Computed values

B3LYP run on BiCuOSe in P4/nmm, No. 129 finished: T_D = 190 K [expt.: Debye temperature 243 K (298 K, from elastic constants)]
HSE06+D3 run on chalcopyrite CuInSe2 finished: T_D = 232 K [expt.: Debye temperature 222 K]